compound; space group; case; theory; remark; result
Ag2CrO2(PO4); C2/m; (20-1) surface, ending in 2 Ag over O, from the bulk band edges; HSE06 hybrid DFT; -; surface ionization energy 7.5 eV
Ca₂Au₄GaAl₃; P4̄m2; -; r2SCAN meta-GGA; -; "shortest Au–Al distance 2.50 Å; shortest Au–Ga distance 2.61 Å; shortest Ca–Au distance 3.32 Å"
TbCr₄Al₈; I4/mmm; -; r2SCAN meta-GGA; without LO-TO splitting; highest Γ-point phonon frequency 392 cm⁻¹
Ti₃TeO₈; P1; electrons; r2SCAN+SOC; -; "(S²σ/τ)_max at T = 300 K 11 ×10¹⁰ W/(m K² s); (S²σ/τ)_max at T = 600 K 16 ×10¹⁰ W/(m K² s); (S²σ/τ)_max at T = 900 K 17 ×10¹⁰ W/(m K² s)"